First-principles data

With DFT (r2SCAN), we obtain for Cu in dilute solid solution in Ti3VC4 (space group R-3m, No. 166) a ΔH_sol(Cu) of 2.46 eV, an enthalpy of solution of Cu at saturation of 2.46 eV, a lattice volume change per dissolved copper atom of 9.7 Å³ and an enthalpy of solution at saturation relative to that from the pure element of 0.00 eV.

With DFT (r2SCAN), we obtain for Cu in dilute solid solution in Ta4CN (space group C2/m, No. 12) a ΔH_sol(Cu) of 1.61 eV, an enthalpy of solution of Cu at saturation of 1.61 eV, a lattice volume change per dissolved copper atom of -1.4 Å³ and an enthalpy of solution at saturation relative to that from the pure element of 0.00 eV.

With DFT (r2SCAN), we obtain for Cu in dilute solid solution in WRe4C3 (space group P-6m2, No. 187) a ΔH_sol(Cu) of 2.71 eV, an enthalpy of solution of Cu at saturation of 2.71 eV, a lattice volume change per dissolved copper atom of -0.9 Å³ and an enthalpy of solution at saturation relative to that from the pure element of 0.00 eV.